First-principles data

With DFT-PBEsol, we obtain for tetragonal Ag₂ZnPbTe₄ (I4̄2m) an average DOS within approximately ±0.2 eV of the Fermi level of 0.348 states/eV per atom, a Voigt–Reuss–Hill shear modulus of 11.82 GPa, a polycrystalline Young's modulus (Hill) of 32.60 GPa, a C11 of 55.12 GPa, a C12 of 39.05 GPa and a C13 of 40.61 GPa.
With DFT-PBEsol, we obtain for trigonal CoNiCu₆(112̄0) (P3m1) (film thickness 5.0 Å) an average DOS within approximately ±0.2 eV of the Fermi level of 0.723 states/eV per atom, a spin polarization near the Fermi level of -46.49 % and a maximum local spin moment of 1.846 μB.
Calculations on MoAu (Pmmn) (on the lattice of TaAu) with DFT-PBEsol yield an average DOS within approximately ±0.2 eV of the Fermi level of 0.817 states/eV per atom, a direction-averaged Drude plasma frequency of 4.825 eV and a bulk resistivity × MFP, directional mean of 10.05 10⁻¹⁶ Ω m².
Calculations on orthorhombic TaMo₅ (Cmmm) (+2% biaxial strain parallel to (001)) with rMS-RPBEl yield an average DOS within approximately ±0.2 eV of the Fermi level of 0.507 states/eV per atom.
With DFT (r2SCAN), we obtain for Ta3Pd (Cmmm) (at 12 GPa) an average DOS within approximately ±0.2 eV of the Fermi level of 0.859 states/eV per atom and a Fermi-surface average of vF of 4.421 10⁵ m/s.
With DFT (r2SCAN), we obtain for tetragonal MoCu₈ (I4/mmm) an average DOS within approximately ±0.2 eV of the Fermi level of 0.454 states/eV per atom.
With DFT (r2SCAN), we obtain for trigonal Ti₂C (P3̄m1) an average DOS within approximately ±0.2 eV of the Fermi level of 0.702 states/eV per atom and a Fermi-surface average of vF of 2.681 10⁵ m/s.
Calculations on tetragonal Sc₃NiAu₂ (P4/mmm) (with the lattice vectors of Sc₃NiZn₂) with r²SCAN+rVV10 yield an average DOS within approximately ±0.2 eV of the Fermi level of 0.653 states/eV per atom.
With MS-PBEl, we obtain for orthorhombic Pt₃CuAl₄ (Pmmm) an average DOS within approximately ±0.2 eV of the Fermi level of 0.276 states/eV per atom.
With WC, we obtain for cubic ErPdAs (F4̄3m) (with the lattice vectors of ErPdSb) an average DOS within approximately ±0.2 eV of the Fermi level of 6.138 states/eV per atom, a Fermi-surface average of vF of 0.343 10⁵ m/s, a spin polarization near the Fermi level of -94.52 % and a maximum local spin moment of 2.570 μB.
With r²SCAN+D3(BJ), we obtain for cubic SrMg₄Sc (F4̄3m) an average DOS within approximately ±0.2 eV of the Fermi level of 0.725 states/eV per atom.
With DFT (r2SCAN), we obtain for orthorhombic TaMo₂ (Cmcm) an average DOS within approximately ±0.2 eV of the Fermi level of 0.495 states/eV per atom, a direction-averaged Drude plasma frequency of 7.146 eV and a bulk resistivity × MFP, directional mean of 8.130 10⁻¹⁶ Ω m².
With rev-vdW-DF2, we obtain for hexagonal Zr₂CAs (P6₃/mmc) an average DOS within approximately ±0.2 eV of the Fermi level of 0.642 states/eV per atom.
With DFT (LDA), we obtain for cubic HCl (Fm3̄m) (1.5 GPa) an average DOS within approximately ±0.2 eV of the Fermi level of 0.297 states/eV per atom and a Fermi-surface average of vF of 3.485 10⁵ m/s.
With hybrid DFT (HSE06), we obtain for rhombohedral HfTaCN(112̄0) (R3̄m) (film thickness 7.9 Å) an average DOS within approximately ±0.2 eV of the Fermi level of 0.379 states/eV per atom.
Calculations on cubic Co₃NiAl₄ (Im3̄m) with DFT-PBEsol yield an average DOS within approximately ±0.2 eV of the Fermi level of 0.568 states/eV per atom, a spin polarization near the Fermi level of 21.98 % and a maximum local spin moment of 0.241 μB.
Calculations on tetragonal FePt₄Pd₃ (I4/mmm) with r²SCAN-L yield an average DOS within approximately ±0.2 eV of the Fermi level of 0.987 states/eV per atom, a spin polarization near the Fermi level of -20.98 % and a maximum local spin moment of 3.336 μB.
With PBEsol+SOC, we obtain for ZnPd2Cu (Fm-3m) an average DOS within approximately ±0.2 eV of the Fermi level of 0.177 states/eV per atom.
Calculations on hexagonal SrPdSb (P6₃/mmc) with r²SCAN+SOC yield an average DOS within approximately ±0.2 eV of the Fermi level of 0.830 states/eV per atom.
Calculations on tetragonal Mo₈Ni (I4/mmm) with r²SCAN+rVV10 yield an average DOS within approximately ±0.2 eV of the Fermi level of 0.967 states/eV per atom.
Calculations on the (110) surface of ScZrRh2 (Fm-3m) (11.4 Å film) with DFT (r2SCAN) yield an average DOS within approximately ±0.2 eV of the Fermi level of 0.506 states/eV per atom.